Simulation summary

## PaOs2 in Fd-3m, cubic
r²SCAN results
Fermi velocity vF: 2.24 10⁵ m/s